{"compound": "R3m NiS(02-21)/Pa-3 PtAs2(110) interface", "method": "r2SCAN+rVV10", "remark": "this method failed a lab check: work of separation", "work of separation [J/m²]": 1.51}
{"compound": "Pm-3m BaZrO3(110)/P-4m2 AlInP2(100) [zincblende (110)] interface, coincidence cell 2", "method": "r2SCAN+rVV10", "work of separation [J/m²]": 1.83, "shortest distance across [Å]": 1.79, "interface dipole [eV]": -1.37}
{"compound": "P63/mcm Zr5Si3(0001) on R-3m GaGeTe(0001)", "method": "r2SCAN+rVV10", "remark": "this method failed a lab check: work of separation", "work of separation [J/m²]": 1.62}
{"compound": "P6_3/mcm Zr5Ge3(10-10)/Pm-3m SrTiO3(110) interface", "method": "r2SCAN+rVV10", "remark": "this method failed a lab check: work of separation", "work of separation [J/m²]": 2.67}
{"compound": "I4/mmm In(101)/P6/mmm MgB2(10-11) interface", "method": "r2SCAN+rVV10", "work of separation [J/m²]": 1.44, "shortest distance across [Å]": 2.40, "contact potential [eV]": 0.425}
{"compound": "Cmm2 V2MoO8(010)/F-43m InP(111)B interface", "method": "r2SCAN+rVV10", "work of separation [J/m²]": 0.755, "shortest distance across [Å]": 2.11, "interface dipole [eV]": 2.25}
{"compound": "P21/c MoO2(010) on P-3m1 CaMg2Bi2(0001)", "method": "r2SCAN+rVV10", "remark": "this method failed a lab check: work of separation", "work of separation [J/m²]": 1.07}
{"compound": "Fm-3m Rb2Se(110)/Immm LiC(011) interface, coincidence cell 2", "method": "r2SCAN+rVV10", "work of separation [J/m²]": 0.342, "shortest distance across [Å]": 2.49, "interface dipole [eV]": -0.360}
{"compound": "Cmcm ZrSi2(010)/Pm-3m RuAl(100) interface, coincidence cell 3", "method": "r2SCAN+rVV10", "work of separation [J/m²]": 6.46, "shortest distance across [Å]": 2.29, "contact potential [eV]": 0.357}
{"compound": "P-3m1 Ta2C(0001)/Cmcm KCuO2(110) interface", "method": "r2SCAN+rVV10", "remark": "this method failed a lab check: work of separation", "work of separation [J/m²]": 5.72}
{"compound": "Pnma Ca2GeO4(100)/I4/mmm SrO2(001) interface", "method": "r2SCAN+rVV10", "work of separation [J/m²]": 0.704, "shortest distance across [Å]": 2.19, "interface dipole [eV]": -0.568}
{"compound": "Fd-3m LaNi2(110)/Fm-3m HfO2(110) interface", "method": "r2SCAN+rVV10", "remark": "this method failed a lab check: work of separation", "work of separation [J/m²]": 1.97}
{"compound": "R-3m RbPrSe2(10-14)/Fd-3m Si(110) interface", "method": "r2SCAN+rVV10", "work of separation [J/m²]": 0.72, "shortest distance across [Å]": 2.36, "interface dipole [eV]": -1.53}
{"compound": "Fm-3m LiI(100)/Ia-3 Gd2O3(110) interface", "method": "r2SCAN+rVV10", "work of separation [J/m²]": 0.85, "shortest distance across [Å]": 1.77, "interface dipole [eV]": 1.32}
{"compound": "P6_3/mmc InGaO3(0001)/Fm-3m CaS(100) interface", "method": "r2SCAN+rVV10", "work of separation [J/m²]": 0.711, "shortest distance across [Å]": 2.26, "interface dipole [eV]": 0.667}
{"compound": "I4_1/amd Sn(100)/Pm-3m NiAl(110) interface", "method": "r2SCAN+rVV10", "work of separation [J/m²]": 1.57, "shortest distance across [Å]": 2.55, "contact potential [eV]": -0.68}
{"compound": "I4_1/a SrAu2O4(110)/P6_322 BaAl2O4(0001) interface, coincidence cell 2", "method": "r2SCAN+rVV10", "work of separation [J/m²]": 1.88, "shortest distance across [Å]": 1.77, "interface dipole [eV]": 0.843}
{"compound": "Cmc2_1 Ca3Ti2O7(100)/Cmc2_1 ZrGeTe4(010) interface", "method": "r2SCAN+rVV10", "work of separation [J/m²]": 0.304, "shortest distance across [Å]": 2.66, "interface dipole [eV]": -0.949}
{"compound": "Pnma PtSi(011)/P4/ncc Sr3SiO5(100) interface", "method": "r2SCAN+rVV10", "remark": "this method failed a lab check: work of separation", "work of separation [J/m²]": 1.48}
{"compound": "P21/m V2O5(001) on R-3m RbErS2(0001)", "method": "r2SCAN+rVV10", "work of separation [J/m²]": 0.679, "shortest distance across [Å]": 2.76, "interface dipole [eV]": 5.61}
{"compound": "Cu(111)/B-terminated MgB2(10−14) (aluminium diboride structure) interface", "method": "r2SCAN+rVV10", "work of separation [J/m²]": 2.42, "work of adhesion (at most twice the metal's surface energy) [J/m²]": 2.42, "contact angle [degrees]": 72, "spacing [Å]": 0.98}
{"compound": "I4_1/a BaWO4(001)/I4mm Pb2ZrTiO6(110) [perovskite (100)] interface", "method": "r2SCAN+rVV10", "work of separation [J/m²]": 1.23, "shortest distance across [Å]": 2.24, "interface dipole [eV]": -0.52}
{"compound": "P2_13 RuGe(110)/Ia-3 In2O3(110) interface", "method": "r2SCAN+rVV10", "work of separation [J/m²]": 2.15, "shortest distance across [Å]": 1.80, "interface dipole [eV]": 0.60}
{"compound": "Pm-3m ScPt3(100)/Fm-3m RbH(100) interface", "method": "r2SCAN+rVV10", "remark": "this method failed a lab check: work of separation", "work of separation [J/m²]": 1.22}
{"compound": "I4/mmm NbPd3(112)/I4_1/amd SrCu2O2(100) interface", "method": "r2SCAN+rVV10", "remark": "this method failed a lab check: work of separation", "work of separation [J/m²]": 2.34}
{"compound": "I4/mmm KrF2(101)/Pca2_1 HfO2(100) interface", "method": "r2SCAN+rVV10", "work of separation [J/m²]": 1.24, "shortest distance across [Å]": 2.08, "interface dipole [eV]": -0.881}
{"compound": "Fm-3m KF(100)/P-3m1 MgCl2(0001) interface", "method": "r2SCAN+rVV10", "work of separation [J/m²]": 0.171, "shortest distance across [Å]": 3.28, "interface dipole [eV]": -0.0119}
{"compound": "P-4m2 InGaP2(100) [zincblende (110)] on F-43m CdS(110)", "method": "r2SCAN+rVV10", "work of separation [J/m²]": 1.45, "shortest distance across [Å]": 2.36, "interface dipole [eV]": 0.11}
{"compound": "Fm-3m Au(111) on Fm-3m Rb2Te(111)", "method": "r2SCAN+rVV10", "remark": "this method failed a lab check: work of separation", "work of separation [J/m²]": 0.525}
{"compound": "R-3m PtCoO2(01-12) on P4/nmm BaHfN2(001)", "method": "r2SCAN+rVV10", "remark": "this method failed a lab check: work of separation", "work of separation [J/m²]": 0.93}
{"compound": "I4/mmm Ca4As2O(001)/P4/nmm Bi2OS2(001) interface", "method": "r2SCAN+rVV10", "work of separation [J/m²]": 0.53, "shortest distance across [Å]": 3.00}
{"compound": "Pm-3m ThTe(110)/R3m InGaZnO4(11-20) interface", "method": "r2SCAN+rVV10", "remark": "this method failed a lab check: work of separation", "work of separation [J/m²]": 2.56}